Calculated properties

With r2SCAN, we obtain for GeSnTm [No. 63] a unscreened plasma energy of free electrons of 5.53 eV, a least unscreened plasma energy over polarisations of 3.83 eV, a lowest plasmon of 15.13 eV, a plasmonic quality −ε1/ε2 at 633 nm of 0.13, a sunlight absorbed by an opaque piece of 39 % and a daylight through a 10 nm film of 27 %.

With r2SCAN, we obtain for V6Mo5Ru [Immm] a unscreened plasma energy of free electrons of 6.64 eV, a least unscreened plasma energy over polarisations of 6.49 eV, a lowest plasmon of 11.15 eV, a plasmonic quality −ε1/ε2 at 633 nm of 0.04, a sunlight absorbed by an opaque piece of 34 % and a daylight through a 10 nm film of 15 %.

Calculations on Ga₆In₅ [No. 12] with r2SCAN yield a unscreened plasma energy of free electrons of 6.61 eV, a least unscreened plasma energy over polarisations of 6.06 eV, a lowest plasmon of 12.24 eV, a plasmonic quality −ε1/ε2 at 633 nm of 1.6, a sunlight absorbed by an opaque piece of 13 % and a daylight through a 10 nm film of 11 %.

Calculations on Pd₂RuY₄ [No. 166] with r2SCAN yield a unscreened plasma energy of free electrons of 3.79 eV, a lowest plasmon of 11.61 eV, a plasmonic quality −ε1/ε2 at 633 nm of 0.24, a sunlight absorbed by an opaque piece of 43 %, a daylight through a 10 nm film of 36 % and a width of hyperbolic range of 0.00 eV.

With r2SCAN, we obtain for Mo₂NbW₃ [No. 74] a unscreened plasma energy of free electrons of 7.01 eV, a least unscreened plasma energy over polarisations of 6.91 eV, a lowest plasmon of 10.63 eV, a plasmonic quality −ε1/ε2 at 633 nm of 0.06, a sunlight absorbed by an opaque piece of 36 % and a daylight through a 10 nm film of 18 %.

With r2SCAN, we obtain for RhS₆Ta₃ [No. 182] a unscreened plasma energy of free electrons of 1.49 eV, a least unscreened plasma energy over polarisations of 1.43 eV, a lowest plasmon of 22.26 eV, a sunlight absorbed by an opaque piece of 61 %, a daylight through a 10 nm film of 50 % and a width of hyperbolic range of 0.00 eV.

Calculations on InPt₂Sn [No. 59] with r2SCAN yield a unscreened plasma energy of free electrons of 7.12 eV, a least unscreened plasma energy over polarisations of 5.64 eV, a lowest plasmon of 13.16 eV, a plasmonic quality −ε1/ε2 at 633 nm of 0.93 and a sunlight absorbed by an opaque piece of 34 %.

With r2SCAN, we obtain for Si₃Y₂ [No. 63] a unscreened plasma energy of free electrons of 3.43 eV, a least unscreened plasma energy over polarisations of 2.70 eV, a lowest plasmon of 15.80 eV, a plasmonic quality −ε1/ε2 at 633 nm of 0.22, a sunlight absorbed by an opaque piece of 41 % and a daylight through a 10 nm film of 25 %.

With r2SCAN, we obtain for Cu3Au-type NaPb₃ a unscreened plasma energy of free electrons of 7.21 eV, a lowest plasmon of 12.19 eV, a plasmonic quality −ε1/ε2 at 633 nm of 1.8, a sunlight absorbed by an opaque piece of 19 %, a daylight through a 10 nm film of 21 % and a mean interband ε2 from 800 to 2500 nm of 42.

With r2SCAN, we obtain for F₉FrZn₃ [No. 191] a unscreened plasma energy of free electrons of 2.63 eV, a least unscreened plasma energy over polarisations of 2.39 eV, a lowest plasmon of 2.52 eV, a width of clear window above plasmon of 6.39 eV, a plasmonic quality −ε1/ε2 at 633 nm of 0.84 and a sunlight absorbed by an opaque piece of 51 %.

With r2SCAN, we obtain for MoNb₄Ta₃ [No. 123] a unscreened plasma energy of free electrons of 7.71 eV, a least unscreened plasma energy over polarisations of 6.98 eV, a lowest plasmon of 11.52 eV, a plasmonic quality −ε1/ε2 at 633 nm of 0.06, a sunlight absorbed by an opaque piece of 32 % and a daylight through a 10 nm film of 23 %.

Calculations on Zr6PdBi2 [P-62m] with r2SCAN yield a unscreened plasma energy of free electrons of 3.15 eV, a least unscreened plasma energy over polarisations of 1.69 eV, a lowest plasmon of 15.97 eV, a sunlight absorbed by an opaque piece of 44 %, a daylight through a 10 nm film of 25 % and a width of hyperbolic range of 0.00 eV.